Calculated properties

| crystal | symmetry | functional | remark | result |
|---|---|---|---|---|
| Sc4Mn4Pb3Si | I4mm | GGA-PBEsol | - | unit cell volume (24 atoms) 448.1 Å³ |
| Mg8Bi | I4/mmm | r²SCAN | - | unit cell volume 421.6 Å³; number of atoms in the cell 18 |
| Ge2Bi2Se5 | P-3m1, #164 | rev-vdW-DF2 | - | unit cell volume 234.8 Å³; number of atoms in the cell 9 |
| HfTiSe4 | P2/m | r²SCAN+D3(BJ) | - | unit cell volume 141.3 Å³; number of atoms in the cell 6; volume per atom 23.55 Å³ |
| wurtzite InSb | P63mc | revPBE | - | unit cell volume 151.2 Å³; number of atoms in the cell 4; volume per atom 37.81 Å³ |
| CoTa3S6 | P6322, #182 | GGA-PBEsol | - | unit cell volume (20 atoms) 319.9 Å³ |
| NaGd2F7 | C2, #5 | GGA-PBE | - | unit cell volume 547.2 Å³; number of formula units Z 4 |
| PbSnTe2 | Amm2, #38 | rVV10 | - | unit cell volume 275.8 Å³; number of atoms in the cell 8 |
| lithium nitride hydride | I41/a, #88 | PBE+D4 | - | unit cell volume 231.0 Å³; number of formula units Z 4 |
| NaBa4Sb3O12 | Im-3m, #229 | BLYP | - | unit cell volume 615.6 Å³; number of formula units Z 2; volume per atom 15.39 Å³ |
| LaLuSi2Se6 | R3, #146 | r²SCAN | - | unit cell volume (hexagonal axes, 30 atoms) 870.6 Å³; volume per atom 29.02 Å³ |
| SnGeSi | P3m1, #156 | r²SCAN | - | unit cell volume (6 atoms) 154.5 Å³ |
| NbV2 | Fd-3m, #227 | r²SCAN+D3(BJ)-ATM | - | unit cell volume (Z = 8) 358.4 Å³ |
| Rh7Si | Pmm2, #25 | GFN1-xTB (tight binding) | - | unit cell volume (Z = 1) 114.0 Å³ |
| Ti3Nb2Mo | P21/m, #11 | r²SCAN | - | unit cell volume 203.8 Å³; number of atoms in the cell 12; volume per atom 16.98 Å³ |
| Sc6FeAg2 | Amm2, #38 | MACE-MPA-0 (machine-learned potential) | doubtful | unit cell volume (18 atoms) 376.6 Å³ |
| ordered Mg0.5Zn0.5O | P3m1, #156 | r²SCAN | - | unit cell volume (4 atoms) 47.24 Å³ |
| GaBNSb | Cm, #8 | r²SCAN | - | unit cell volume 120.7 Å³; number of atoms in the cell 8 |
| CoCu3 | Pm-3m | GGA-PBEsol | - | unit cell volume (Z = 1) 44.34 Å³; volume per atom 11.09 Å³ |
| Ga2AlBP4 | Pmm2 | rVV10 | - | unit cell volume 180.9 Å³; number of atoms in the cell 8; volume per atom 22.62 Å³ |
| Ti2WAl | Fm-3m, #225 | rev-vdW-DF2 | - | unit cell volume (16 atoms) 253.8 Å³ |
| Mn2FeAl3 | P4/mmm, #123 | SevenNet-0 (machine-learned potential) | - | unit cell volume 73.77 Å³; number of atoms in the cell 6 |
| Ge2N2S | Cmc21, #36 | HSE | - | unit cell volume (20 atoms) 316.8 Å³ |
| Ni3RuSi8 | Pm-3m, #221 | PET-OMat-S (machine-learned potential) | - | unit cell volume (Z = 1) 165.1 Å³ |